Simulation summary

Formula & Symmetry & Theory & Result \\
\hline
triclinic CaAs$_{2}$P & P$\bar{1}$ & r2SCAN & single-crystal elastic constant C45 -4.3 GPa; single-crystal elastic constant C46 -3.7 GPa; single-crystal elastic constant C56 10.7 GPa \\
Mo2Co3Rh3 & Pm & r2SCAN & single-crystal elastic constant C46 1.8 GPa \\
orthorhombic Y$_{3}$CP & Cmcm & r2SCAN & single-crystal elastic constant C11 200 GPa; single-crystal elastic constant C12 51.1 GPa; single-crystal elastic constant C13 48.6 GPa; single-crystal elastic constant C22 127 GPa; single-crystal elastic constant C23 63.4 GPa; single-crystal elastic constant C33 176 GPa \\
triclinic C$_{11}$H$_{17}$NO$_{9}$Zn & P1 & r2SCAN+rVV10 & single-crystal elastic constant C45 -4.5 GPa; single-crystal elastic constant C46 1.8 GPa; single-crystal elastic constant C56 0.2 GPa \\
GeSbTe3 & P21/m & r2SCAN+rVV10 & single-crystal elastic constant C46 1.3 GPa \\
orthorhombic Mn$_{3}$Ir$_{4}$Al & Pmmm & r2SCAN & single-crystal elastic constant C11 349 GPa; single-crystal elastic constant C12 183 GPa; single-crystal elastic constant C13 181 GPa; single-crystal elastic constant C22 410 GPa; single-crystal elastic constant C23 111 GPa; single-crystal elastic constant C33 404 GPa \\
triclinic Sr$_{6}$Cr$_{2}$RuO$_{12}$ & P$\bar{1}$ & r2SCAN+U & single-crystal elastic constant C24 7.4 GPa; single-crystal elastic constant C25 -2.8 GPa; single-crystal elastic constant C26 0.4 GPa; single-crystal elastic constant C34 -6.1 GPa; single-crystal elastic constant C35 -1.4 GPa; single-crystal elastic constant C36 1.2 GPa \\
triclinic MgCo$_{2}$(PO$_{4}$)$_{2}$F$_{2}$ & P$\bar{1}$ & r2SCAN+U & single-crystal elastic constant C24 11.5 GPa; single-crystal elastic constant C25 -13.2 GPa; single-crystal elastic constant C26 -15.8 GPa; single-crystal elastic constant C34 8.5 GPa; single-crystal elastic constant C35 -1.1 GPa; single-crystal elastic constant C36 -4.9 GPa \\